With hybrid DFT (HSE06), we obtain for Cu2InGaSe4 (I-42m) a calculated energy gap of 0.85 eV.